BaFeRhO6 in #149 by r²SCAN+U -> modulus of rigidity 38.8 GPa, Young's modulus E 103 GPa, Poisson's ratio ν 0.32, ρ 5.11 g/cm^3, K 91.0 GPa, universal anisotropy index A^U 1.2